DFT results

BaIrRhSi$_{2}$ (barium iridium rhodium silicide) [I$\bar{4}$m2] was studied in r2SCAN, where its cell volume V (10 atoms) equals 205.9 Å³.
Within r²SCANh, HgCd$_{4}$Te$_{5}$ (mercury cadmium telluride) [I$\bar{4}$] is found to have a unit cell volume of 701.2 Å³ and a number of formula units Z of 2.
Within r2SCAN, Fr$_{8}$ZrTiTe$_{8}$ (francium zirconium titanium telluride) [Amm2] is found to have a cell volume of 1920 Å³ and a number of formula units Z of 2.
AlRh$_{7}$Ni$_{6}$Ag$_{2}$ intermetallic [I$\bar{4}$2m] was studied in MACE-MPA-0 (machine-learned potential), where its unit-cell volume equals 429.7 Å³ and its number of formula units Z equals 2.
Within r2SCAN, Cs$_{3}$RbCu$_{2}$P$_{2}$ (cesium rubidium copper phosphide) [Pm] is found to have a unit cell volume of 257.3 Å³ and a number of formula units Z of 1.
Within LDA, In$_{2}$AlGaO$_{6}$ (indium aluminum gallium oxide) [Cm] is found to have a cell volume V of 237.8 Å³ and a number of formula units Z of 2.
HfCo$_{3}$BeB (hafnium cobalt beryllium boride) [P$\bar{6}$m2] was studied in r2SCAN, where its cell volume V (Z = 1) equals 63.12 Å³ and its volume per atom equals 10.52 Å³.
Within r²SCAN+D4, orthorhombic ZnSb [Pbca] is found to have a cell volume (Z = 8) of 385.6 Å³.
Within PBE+D4, B2SbP [P-4m2] is found to have a conventional cell volume (Z = 1) of 57.51 Å³ and a volume per atom of 14.38 Å³.
Within PBEsol, MnCo2Ni9 [P4/mmm] is found to have a volume of the conventional unit cell (12 atoms) of 126.7 Å³ and a volume per atom of 10.56 Å³.
Within SevenNet-0 (machine-learned potential), MgZnCd$_{4}$O$_{6}$ (magnesium zinc cadmium oxide) [Cm] is found to have a unit cell volume of 367.0 Å³ and a number of formula units Z of 2.
Within r2SCAN, CuAgB$_{2}$S$_{2}$Se$_{2}$ [C2] is found to have a unit cell volume (Z = 2) of 264.5 Å³ and a volume per atom of 16.53 Å³.